Nb₃CrGa₂C₂ in P3m1 | r²SCAN | real part ε1 of the complex permittivity for 633 nm light 5.5 | absorptive part ε2 of the complex permittivity for 633 nm light 21
Zn₃GaAl in C2/m | r²SCAN | D(EF) 0.27 per eV per atom
C15 TaV₂ in Fd-3m, -0.8% (111) biaxial strain | HISS (remark: without LO-TO splitting) | maximum zone-center phonon frequency (no LO-TO splitting) 304 1/cm
TaRu₆In₅ in Cmmm | r²SCAN | D(EF) 0.60 per eV per atom
TaHS₂ in R3m | r2SCAN+rVV10 shifted to the HSE06 gap | static refractive index n(0) 2.97 | high-frequency relative permittivity 8.84 | refractive index at 589 nm 3.21 | double refraction at long wavelengths 0.330 | refractive-index anisotropy at 589 nm 0.435 | V-number 10
Mn2PdO6 in C2/m, at 300 K | r2SCAN+U+rVV10 | phonon frequency below which 50% of the heat is carried 120 1/cm | phonon frequency below which 90% of the heat is carried 252 1/cm
SrCa₂LaPd in P4/mmm | r²SCAN | reflectance at 450 nm 48 % | reflectance at 550 nm 60 % | reflectance at 633 nm 61 % | reflectance at 650 nm 61 %
CdFe2I2Br6 in P-3 | r2SCAN+U+rVV10 | computed minimum direct band gap 1.33 eV | computed energy gap including spin-orbit interaction 1.25 eV